Compound & Symmetry & System & Functional & Median free path of the heat carriers [nm] & Median group speed of heat-conducting phonon modes [km s⁻¹] & Thermal-conductivity-weighted median phonon lifetime [ps] \\
\hline
InGaS3 & P6_1 & at a temperature of 300 K & r2SCAN & 120 & 2.0 & 57 \\